{"formula": "Au(111) on top of MoN-terminated MoN(11−20) (δ-MoN structure)", "xc": "r²SCAN+rVV10", "reversible work per unit area to separate the interface into two free surfaces [J/m^2]": 2.28, "adhesion energy Wad (capped at twice the metal's surface energy) [J/m^2]": 2.28, "Young–Dupré contact angle [°]": 30, "interfacial distance [angstrom]": 2.42}
{"formula": "Fm-3m HfO2(111)/F-43m GaN(110)", "xc": "r²SCAN+rVV10", "work per unit area to separate the interface into two free surfaces [J/m^2]": 2.12, "closest atomic contact across the interface [angstrom]": 1.87, "interface dipole [eV]": -0.00999}
{"formula": "Fd-3m LaNi2(100)/P4_2/nmc ZrO2(001)", "xc": "r²SCAN+rVV10", "remark": "this method failed a lab check: work of separation", "work per unit area to separate the interface into two free surfaces [J/m^2]": 1.92}
{"formula": "P4_2/mnm V8N(110)/P6_3/mmc K3Sb(10-11)", "xc": "r²SCAN+rVV10", "remark": "this method failed a lab check: work of separation", "work per unit area to separate the interface into two free surfaces [J/m^2]": 1.23}
{"formula": "P6_3/mcm Sc5Ge3(10-10)/I4_1/amd Sn(100)", "xc": "r²SCAN+rVV10", "work per unit area to separate the interface into two free surfaces [J/m^2]": 2.09, "closest atomic contact across the interface [angstrom]": 2.93, "contact potential Vc [eV]": -0.94}
{"formula": "Fm-3m ScSb(100) on Fm-3m MnS(100)", "xc": "r²SCAN+rVV10", "remark": "this method failed a lab check: work of separation", "work per unit area to separate the interface into two free surfaces [J/m^2]": 0.48}
{"formula": "R-3 Pd20Te7(10-11)/Fm-3m Au(111)", "xc": "r²SCAN+rVV10", "work per unit area to separate the interface into two free surfaces [J/m^2]": 2.24, "closest atomic contact across the interface [angstrom]": 2.65, "contact potential Vc [eV]": -0.458}
{"formula": "Fddd Ag2SeO4(011) on F-43m InP(110)", "xc": "r²SCAN+rVV10", "work per unit area to separate the interface into two free surfaces [J/m^2]": 1.14, "closest atomic contact across the interface [angstrom]": 2.18, "interface dipole [eV]": 0.00}
{"formula": "Cmcm YSi(111)/R-3m AgInO2(01-12)", "xc": "r²SCAN+rVV10", "remark": "this method failed a lab check: work of separation", "work per unit area to separate the interface into two free surfaces [J/m^2]": 2.01}
{"formula": "Fm-3m Ag(111)/C2/c LaNbO4(110), fit 3", "xc": "r²SCAN+rVV10", "remark": "this method failed a lab check: work of separation", "work per unit area to separate the interface into two free surfaces [J/m^2]": 0.666}
{"formula": "P2_1/m MoTe2(001)/Imma SiB3(010)", "xc": "r²SCAN+rVV10", "remark": "this method failed a lab check: work of separation", "work per unit area to separate the interface into two free surfaces [J/m^2]": 0.51}
{"formula": "Pm-3m NbRh3(110)/P-3m1 BaMg2As2(0001)", "xc": "r²SCAN+rVV10", "remark": "this method failed a lab check: work of separation", "work per unit area to separate the interface into two free surfaces [J/m^2]": 2.73}
{"formula": "P-3m1 Ta2C(0001)/Fd-3m LiZn(111), fit 3", "xc": "r²SCAN+rVV10", "work per unit area to separate the interface into two free surfaces [J/m^2]": 2.86, "closest atomic contact across the interface [angstrom]": 2.67, "contact potential Vc [eV]": 2.07}
{"formula": "P-31c Ti6O(10-10)/R-3c RhF3(01-12)", "xc": "r²SCAN+rVV10", "remark": "this method failed a lab check: work of separation", "work per unit area to separate the interface into two free surfaces [J/m^2]": 7.22}
{"formula": "Co(0001) on top of WO3(−101) (monoclinic tungsten trioxide structure)", "xc": "r²SCAN+rVV10", "remark": "this method failed a lab check: a work of adhesion's change between two substrates", "reversible work per unit area to separate the interface into two free surfaces [J/m^2]": 0.98, "adhesion energy Wad (capped at twice the metal's surface energy) [J/m^2]": 0.98, "Young–Dupré contact angle [°]": 128}
{"formula": "Fm-3m Ag(111)/R-3m NaLuS2(0001)", "xc": "r²SCAN+rVV10", "remark": "this method failed a lab check: work of separation", "work per unit area to separate the interface into two free surfaces [J/m^2]": 0.431}
{"formula": "Cmc2_1 MoP2(010)/Fm-3m Cu(100)", "xc": "r²SCAN+rVV10", "work per unit area to separate the interface into two free surfaces [J/m^2]": 2.27, "closest atomic contact across the interface [angstrom]": 2.24, "contact potential Vc [eV]": 0.292}
{"formula": "R3c BiAlO3(11-20)/Pnma Sb2S3(100)", "xc": "r²SCAN+rVV10", "work per unit area to separate the interface into two free surfaces [J/m^2]": 0.738, "closest atomic contact across the interface [angstrom]": 2.01, "interface dipole [eV]": 0.0864}
{"formula": "Pm-3m HoRh(100)/P2_1/c Ag2SiS3(001)", "xc": "r²SCAN+rVV10", "remark": "this method failed a lab check: work of separation", "work per unit area to separate the interface into two free surfaces [J/m^2]": 2.08}
{"formula": "P6_3mc AlN(0001)B/6H SiC(0001)A, fit 3", "xc": "r²SCAN+rVV10", "work per unit area to separate the interface into two free surfaces [J/m^2]": 7.21, "closest atomic contact across the interface [angstrom]": 1.82, "interface dipole [eV]": -1.73}
{"formula": "I4/mmm Y2BiO2(103)/P2_1/c Pb2O3(10-1)", "xc": "r²SCAN+rVV10", "remark": "this method failed a lab check: work of separation", "work per unit area to separate the interface into two free surfaces [J/m^2]": 1.93}
{"formula": "Fm-3m Au(100)/Pc Ag2ZnSiO4(010)", "xc": "r²SCAN+rVV10", "remark": "this method failed a lab check: work of separation", "work per unit area to separate the interface into two free surfaces [J/m^2]": 1.39}
{"formula": "two-layer TaSe2Br2 slab", "xc": "r²SCAN+rVV10", "remark": "this method failed a lab check: work of separation", "energy per unit area required to separate the layers [J/m^2]": 0.238}
{"formula": "two-layer TiTeSe4 slab", "xc": "r²SCAN+rVV10", "remark": "this method failed a lab check: work of separation", "energy per unit area required to separate the layers [J/m^2]": 0.292}